tetragonal Ta₂MoMnRu₂ intermetallic (I4mm) / r2SCAN / cell volume V (24 atoms) 358.3 Å³
BaSrBiVO6 (R3) / PET-OMat-S (machine-learned potential) / unit-cell volume (hexagonal axes) 457.9 Å³ / number of formula units Z 3
solid hydrogen peroxide (HO) (P41212) / HSE06+D3 / unit cell volume 123.7 Å³ / number of formula units Z 8 / volume per atom 7.729 Å³
tetragonal NbP (niobium phosphide) (I4₁md) / PET-OMat-S (machine-learned potential) / unit cell volume 129.2 Å³ / number of atoms in the cell 8 / volume per atom 16.15 Å³